Calculated properties

Formula & Symmetry & System & Theory & Remark & Defect formation energy [eV] \\
\hline
scandium trialuminide (ScAl$_3$) & R$\bar{3}$m & point defect Va$_{\mathrm{Al}}$ (q = 0), site 18h at 0.16 0.84 0.56, Al-rich & r2SCAN & - & 1.53 \\
Ni6AuCu2Sn3 & I4/mmm & neutral Ni vacancy (8-fold site), 24-atom cell, from the pure elements & HSE06 & doubtful: it includes the strain energy of another functional's geometry & 0.38 \\
GeSi$_2$ & P$\bar{4}$m2 & point defect Va$_{\mathrm{Si}}$ (q = 0) (site 2 of 5), 48-atom cell, Si-rich & r2SCAN & - & 3.26 \\
silver gallium telluride (AgGaTe$_2$) & R3m & point defect Va$_{\mathrm{Te}}$ (q = 0) (next to 1 Ag and 3 Ga), 28-atom cell, from the pure elements & PBEsol & - & 2.37 \\
ordered CdTe$_{0.75}$Se$_{0.25}$ & I$\bar{4}$2m & point defect Va$_{\mathrm{Se}}$ (q = 0), Se-rich & r2SCAN+rVV10 & - & 3.01 \\
Si$_2$BAs & I$\bar{4}$2d & point defect Va$_{\mathrm{As}}$ (q = 0), As-rich & r2SCAN & - & 3.60 \\
Ag$_6$Al$_5$ & Cm & point defect Va$_{\mathrm{Al}}$ (q = 0) (next to 4 Ag and 8 Al), 33-atom cell, Al-rich & PBEsol & - & 0.78 \\
Ta$_3$CrAl$_2$C$_2$ & P3m1 & point defect Al$_{\mathrm{Ta}}$ (q = 0) (site 3 of 3), 32-atom cell, from the pure elements & SevenNet-0 (machine-learned potential) & - & 1.48 \\
Hf2GeSb & R3m & neutral Ge vacancy, 28-atom cell, from the pure elements & PET-OMat-S (machine-learned potential) & - & 2.92 \\
Zr$_2$Ti$_3$NbN$_6$ & Pmm2 & point defect Ti$_{\mathrm{Zr}}$ (q = 0) (site 2 of 2), 48-atom cell, from the pure elements & LDA & doubtful: it includes the strain energy of another functional's geometry & 0.17 \\
Y2Fe17C3 & R-3m & neutral C vacancy, C-rich & r2SCAN & - & 0.46 \\
KFeMo$_2$O$_8$ & P$\bar{3}$ & point defect Fe$_{\mathrm{Mo}}$ (q = 0), 36-atom cell, from the pure elements & HSE06 & doubtful: two programs disagree under PBEsol & 6.63 \\
YFe$_4$P$_{12}$ & Im$\bar{3}$ & point defect Va$_{\mathrm{P}}$ (q = 0), P-rich & r2SCAN & - & 2.54 \\
η-Ti$_3$NiAl$_2$N & - & point defect Va$_{\mathrm{Ni}}$ (q = 0), Ni-rich & r2SCAN & - & 3.16 \\
Mg$_8$RhTi$_{31}$N$_{40}$ & P4/m & point defect Va$_{\mathrm{N}}$ (q = 0), N-rich & r2SCAN & - & -0.15 \\
AgMg$_2$AlS$_4$ & I$\bar{4}$2m & point defect Va$_{\mathrm{S}}$ (q = 0), S-rich & r2SCAN & - & 3.67 \\